Simulation summary

formula & symmetry & case & theory & calculated minimum direct energy gap [eV] \\
\hline
monoclinic Al$_{2}$Se$_{3}$S$_{2}$ & Cm & [010] axis strained uniaxially by +2% & MGGAC & 2.886 \\